DFT results

Crystal, Symmetry, Method, Mean atomic volume [A^3/atom]
quadruple perovskite PrCu3Mn4O12, Im-3, r2SCAN+U, 9.8